First-principles data

At the r2SCAN meta-GGA level, Mg2Cu2Au3 [Cmmm] shows a color coordinate L* of 89, a redness (a*) of 2, a b* (CIELAB color) of 4 and a CIELAB chroma of 5.

At the r2SCAN meta-GGA level, TaWIr6 [P4/mmm] shows a color coordinate L* of 83, a redness (a*) of -1, a b* (CIELAB color) of -2 and a CIELAB chroma of 2.

According to r2SCAN meta-GGA, La2Ni4Ga3Ge [P-4m2] has a color coordinate L* of 79, a redness (a*) of 0.00, a b* (CIELAB color) of 9 and a CIELAB chroma of 9.

At the r2SCAN meta-GGA level, TiVGaC [P-3m1] shows a color coordinate L* of 77, a redness (a*) of 0.00, a b* (CIELAB color) of 2 and a CIELAB chroma of 2.

At the r2SCAN meta-GGA level, BaMg2Ga3 [Cmcm] shows a color coordinate L* of 82, a redness (a*) of -2, a b* (CIELAB color) of -2 and a CIELAB chroma of 2.

According to r2SCAN meta-GGA, Ca2Rh3Al9 [Cmcm] has a color coordinate L* of 71, a redness (a*) of -1, a b* (CIELAB color) of -8 and a CIELAB chroma of 8.

At the r2SCAN meta-GGA level, Al4Si [I4/m] shows a color coordinate L* of 95, a redness (a*) of 0.00, a b* (CIELAB color) of -1 and a CIELAB chroma of 1.

According to r2SCAN meta-GGA, CrMn2Ni9 [P4/mmm] has a color coordinate L* of 84, a redness (a*) of -4, a b* (CIELAB color) of 1 and a CIELAB chroma of 4.

According to r2SCAN meta-GGA, CaYPdPt [Amm2] has a color coordinate L* of 75, a redness (a*) of 0.00, a b* (CIELAB color) of 0.00 and a CIELAB chroma of 0.00.

According to r2SCAN meta-GGA, Sc4NS [C2/m] has a color coordinate L* of 72, a redness (a*) of 2, a b* (CIELAB color) of 6 and a CIELAB chroma of 7.

At the r2SCAN+rVV10 level, Cu6TiNbTe8 [P-4m2] shows a color coordinate L* of 71, a redness (a*) of -5, a b* (CIELAB color) of 9 and a CIELAB chroma of 10.

According to r2SCAN meta-GGA, BaYAuSi3 [Fmmm] has a color coordinate L* of 75, a redness (a*) of -4, a b* (CIELAB color) of 2 and a CIELAB chroma of 4.

At the r2SCAN meta-GGA level, VRu6Ga5 [Immm] shows a color coordinate L* of 77, a redness (a*) of 1, a b* (CIELAB color) of -2 and a CIELAB chroma of 2.

According to r2SCAN meta-GGA, Pd2PtGa [P4/mbm] has a color coordinate L* of 82, a redness (a*) of -1, a b* (CIELAB color) of 2 and a CIELAB chroma of 2.

According to r2SCAN meta-GGA, CaMg14Si [Amm2] has a color coordinate L* of 94, a redness (a*) of 0.00, a b* (CIELAB color) of 0.00 and a CIELAB chroma of 0.00.

According to r2SCAN meta-GGA, RuRhZnSi [F-43m] has a color coordinate L* of 72, a redness (a*) of -3, a b* (CIELAB color) of -2 and a CIELAB chroma of 4.

According to r2SCAN meta-GGA, Ca4Pd2Pt [R-3m] has a color coordinate L* of 81, a redness (a*) of -2, a b* (CIELAB color) of 5 and a CIELAB chroma of 6.

According to r2SCAN meta-GGA, La2IrIn [P4/mmm] has a color coordinate L* of 78, a redness (a*) of 2, a b* (CIELAB color) of 1 and a CIELAB chroma of 2.

At the r2SCAN meta-GGA level, HfTi4Ni [P4/mmm] shows a color coordinate L* of 79, a redness (a*) of 3, a b* (CIELAB color) of 9 and a CIELAB chroma of 9.

At the r2SCAN meta-GGA level, Mg8NiGa2 [C2/m] shows a color coordinate L* of 88, a redness (a*) of 0.00, a b* (CIELAB color) of -1 and a CIELAB chroma of 1.

According to r2SCAN meta-GGA, CrFe2Ni [I-4m2] has a color coordinate L* of 81, a redness (a*) of 2, a b* (CIELAB color) of -2 and a CIELAB chroma of 2.

At the r2SCAN meta-GGA level, Ti2AlO [P63/mmc] shows a color coordinate L* of 78, a redness (a*) of 1, a b* (CIELAB color) of 0.00 and a CIELAB chroma of 1.

According to r2SCAN meta-GGA, Au2In3Sn [R3m] has a color coordinate L* of 90, a redness (a*) of -3, a b* (CIELAB color) of 0.00 and a CIELAB chroma of 3.

According to r2SCAN meta-GGA, Y6Mg23Sn [Fm-3m] has a color coordinate L* of 85, a redness (a*) of -1, a b* (CIELAB color) of -1 and a CIELAB chroma of 2.

According to r2SCAN meta-GGA, VRh2Ir8 [C2/m] has a color coordinate L* of 89, a redness (a*) of 0.00, a b* (CIELAB color) of 1 and a CIELAB chroma of 1.

At the r2SCAN meta-GGA level, Ta2Pd8Al [Immm] shows a color coordinate L* of 80, a redness (a*) of 1, a b* (CIELAB color) of -1 and a CIELAB chroma of 2.

At the r2SCAN meta-GGA level, SrLa8Co4 [I4/m] shows a color coordinate L* of 80, a redness (a*) of 1, a b* (CIELAB color) of 1 and a CIELAB chroma of 1.

According to r2SCAN+rVV10, Cu2SnTe3 [Imm2] has a color coordinate L* of 65, a redness (a*) of -3, a b* (CIELAB color) of -5 and a CIELAB chroma of 6.

According to r2SCAN meta-GGA, SrMnAl3 [Pm-3m] has a color coordinate L* of 75, a redness (a*) of -5, a b* (CIELAB color) of 5 and a CIELAB chroma of 7.